DFT results

formula & space group & functional & result \\
\hline
Rb3Ni2Br7 & I4/mmm & r2SCAN & theoretical least direct gap 1.63 eV \\
Ga2SbSeBr & Cmc21 & HSE06+D3 & theoretical least direct gap 1.30 eV; density 5.05 g/cm³ \\